Task: estimate the r2SCAN+rVV10 result for KCeSiS4 in P21.
Answer: depth of the other spin channel's band edge below the valence band maximum 1.49 eV and width of the fully spin-polarized energy window above the CBM 0.71 eV

Q: What does GGA-PBEsol give for V2MoCr in Fm-3m (-0.75% uniaxial strain along [110])?
A: The lowest q = 0 optical phonon frequency ν_opt (minus sign if imaginary) is 243.6 1/cm.